r2SCAN gives tetragonal HfO3Sr (space group I4/mcm) (+2% biaxial strain in the (001) plane) an out-of-plane strain ε⊥ for the (001) orientation of -0.938 %. PBEsol gives tetragonal CoFe5Ni2Pd2 (space group P4/mmm) (+1% biaxial strain in the (001) plane) an out-of-plane strain ε⊥ for the (001) orientation of -1.397 %.